Calculated properties

| compound | space group | method | spin-Hall conductivity (SHC) at the HSE06 level [ħ/e S/cm] | SHC for spin along the spin-current direction (HSE06) [ħ/e S/cm] |
|---|---|---|---|---|
| rhombohedral BiSb3 | R-3m | HSE06, intrinsic part, bands filled at 300 K | 472 | 199 |